Calculated properties

r2SCAN, harmonic run on Ta2CP (space group P6_3/mmc) finished: r2SCAN upper-to-lower edge frequency ratio of the lowest phonon band gap (1 if no gap) = 1.51, phonon zero-point energy computed with the r2SCAN functional = 56.8 meV atom⁻¹, r²SCAN-calculated S_vib at 298 K = 93.6 J/(mol K)